MoAlO4 in C2/m by DFT-r2SCAN -> compression modulus 257 GPa
carbon in R-3m, ultrathin sheet, 2L by r²SCAN+rVV10 -> cleavage energy 0.38 J/m2
zirconium titanate in I-4m2, (100) face, thickness t = 7.8 Å by BLYP -> valence band maximum below the vacuum level 6.63 eV
ReMoNbS6 in Cm, ultrathin sheet, 1 ML by PET-MAD-S 1.6+D3(BJ) (machine-learned potential) -> cleavage energy 0.47 J/m2
ZnRuLu2 in Amm2 by DFT-r2SCAN -> volume per atom 20.3 Å³/atom
rock-salt zinc monoxide in Fm-3m by RPBE -> calculated smallest valence-to-conduction band gap at the same k-point 1.744 eV [lab value: ZnO (hexagonal, P63mc): band gap 3.3 eV]
Zn2NiAl3O8 in R3m by r²SCAN+U -> volume per atom 9.7 Å³/atom
TlCrO2 in R-3m by r²SCAN+U -> E_form -1.64 eV per atom
ThCr2Si2-type Co2NpSi2 by DFT-PBE -> calculated band-gap energy 0.00 eV
KNbB2O6 in R-3 by r²SCAN+rVV10 -> ρ 3.39 g/cc, cohesion energy 6.45 eV per atom
VBO4 in I-4 by DFT-PBEsol -> ρ 2.32 g/cc
Hf4Sb2H in I4/mmm by DFT-r2SCAN -> ρ 11.99 g/cc, E_hull (compound itself excluded from the hull) 42 meV per atom, cohesion energy 5.19 eV per atom, electronic DOS g(EF) 0.34 per eV per atom
FeVO3 in R3c by DFT-r2SCAN -> E_form -2.12 eV per atom
CoNaRbO3 in P21/m by r²SCAN+U -> largest atomic magnetic moment 2.84 Bohr magnetons, saturation magnetization 0.00 T, energy gain of the FM state over the most stable alternative spin configuration -317 meV per magnetic atom
In3Hg5Ba4 in Pm by DFT-r2SCAN -> ρ 8.21 g/cc, E_hull (compound itself excluded from the hull) 15 meV per atom, cohesion energy 2.07 eV per atom, electronic DOS g(EF) 0.63 per eV per atom
TaPaRb2Se6 in P63mc by r²SCAN+rVV10 -> E_form -1.32 eV per atom